First-principles data

formula & symmetry & theory & remark & result \\
\hline
trigonal GaAl$_{2}$N$_{3}$ & P$\bar{3}$m1 & GGA-PBE & - & unit cell volume 106.4 Å³; number of formula units Z 2 \\
V5OF8 & Immm & r2SCAN+U & - & unit cell volume 351.1 Å³; number of atoms in the cell 28 \\
tetragonal Rb$_{2}$SrF$_{2}$I$_{2}$ & I4/mmm & PBEsol+D3 & - & volume of the conventional unit cell (14 atoms) 421.7 Å³ \\
monoclinic Zr$_{2}$WN$_{3}$ & C2/m & r²SCAN & - & unit cell volume (Z = 2) 136.2 Å³ \\
D022 TiAl$_{3}$ & - & PET-MAD-S 1.6 (machine-learned potential) & - & volume of the conventional unit cell (8 atoms) 125.2 Å³; volume per atom 15.64 Å³ \\
rhombohedral Ge$_{3}$Sn$_{6}$C & R3m & GGA-PBEsol & - & volume of the unit cell (hexagonal axes) 815.6 Å³; number of formula units Z 3 \\
orthorhombic NiAl$_{3}$ & Cmcm & GGA-PBEsol & - & unit-cell volume 231.1 Å³; number of atoms in the cell 16 \\
monoclinic Na$_{2}$LiBN$_{2}$ & C2/m & r²SCAN & - & unit cell volume (Z = 4) 283.0 Å³; volume per atom 11.79 Å³ \\
monoclinic HfZr$_{2}$Se$_{3}$Te$_{2}$S & Cm & rev-vdW-DF2 & - & unit cell volume (Z = 2) 484.3 Å³ \\
orthorhombic FeGaAlSe$_{4}$ & P222 & r²SCAN & - & unit cell volume (7 atoms) 169.6 Å³; volume per atom 24.23 Å³ \\
RaCO3 & R3m & r²SCAN & - & unit cell volume (hexagonal axes) 244.5 Å³; number of atoms in the cell 15 \\
rhombohedral BaCdO$_{2}$ & R$\bar{3}$m & PET-OMAD-S (machine-learned potential) & - & cell volume V (hexagonal axes) 195.5 Å³; number of formula units Z 3; volume per atom 16.29 Å³ \\
monoclinic BaTeO$_{3}$ & P2$_{1}$/m & SevenNet-0+D3(BJ) (machine-learned potential) & - & cell volume (10 atoms) 188.3 Å³ \\
GdAg2 & I4/mmm & MACE-MPA-0 (machine-learned potential) & - & unit cell volume 133.4 Å³; number of formula units Z 2; volume per atom 22.23 Å³ \\
C38-type MnAlGe & - & SevenNet-0 (machine-learned potential) & - & unit cell volume (Z = 2) 90.33 Å³ \\
rock-salt BaTe & Fm-3m & PET-OMat-S+D3(BJ) (machine-learned potential) & - & volume of the unit cell (8 atoms) 342.3 Å³ \\
SnCdSe2 & R3m & PET-MAD-S 1.6+D3(BJ) (machine-learned potential) & - & conventional cell volume (hexagonal axes, 12 atoms) 358.3 Å³ \\
ZnHfN2 & I-42d & r2SCAN+D3(BJ) & - & volume of the conventional unit cell (16 atoms) 212.8 Å³; volume per atom 13.30 Å³ \\
rhombohedral Ba$_{3}$MnPtO$_{6}$ & R$\bar{3}$c & PBE+U & - & unit-cell volume (hexagonal axes, Z = 6) 1057 Å³ \\
LaSi2TaO8 & I-4m2 & GGA-PBE & - & unit cell volume 289.6 Å³; number of atoms in the cell 24 \\
rhombohedral NaCeTeSe & R3m & r2SCAN+rVV10 & - & conventional cell volume (hexagonal axes, Z = 3) 364.0 Å³; volume per atom 30.33 Å³ \\
trigonal Ga$_{5}$AlN$_{6}$ & P31m & r²SCAN & - & unit cell volume (Z = 1) 135.1 Å³; volume per atom 11.26 Å³ \\
TiNbGe2Si2 & C2 & r²SCAN & - & volume of the unit cell (12 atoms) 181.7 Å³ \\
CsCl-type YAl & - & r²SCAN & - & cell volume (Z = 1) 46.72 Å³; volume per atom 23.36 Å³ \\
rhombohedral Mg$_{2}$AlSbO$_{6}$ & R3 & r²SCAN & - & unit cell volume (hexagonal axes, 30 atoms) 300.3 Å³ \\
orthorhombic Pb$_{4}$S$_{3}$Te & Cmmm & GGA-PBEsol & - & volume of the conventional unit cell 441.3 Å³; number of atoms in the cell 16; volume per atom 27.58 Å³ \\
tetragonal CsMnO$_{2}$ & I$\bar{4}$2d & r²SCAN & - & conventional cell volume (Z = 4) 299.8 Å³ \\
tetragonal Zn$_{5}$S$_{4}$Se & I$\bar{4}$m2 & LAK & doubtful: the cell isn't fully relaxed & volume of the conventional unit cell 420.3 Å³; number of atoms in the cell 20; volume per atom 21.01 Å³ \\
tetragonal GeSiO$_{4}$ & P$\bar{4}$2$_{1}$m & PET-OMat-S (machine-learned potential) & - & volume of the conventional unit cell 106.4 Å³; number of formula units Z 2; volume per atom 8.866 Å³ \\
rhombohedral PtTe & R$\bar{3}$m & rVV10 & - & conventional cell volume (hexagonal axes) 295.2 Å³; number of formula units Z 6 \\
tetragonal LaYScAlO$_{6}$ & I$\bar{4}$ & SevenNet-l3i5 (machine-learned potential) & - & cell volume (Z = 2) 237.4 Å³ \\
monoclinic PdAl$_{31}$Bi$_{16}$Sb$_{16}$ & C2 & r2SCAN+rVV10 & - & unit-cell volume 3889 Å³; number of atoms in the cell 128 \\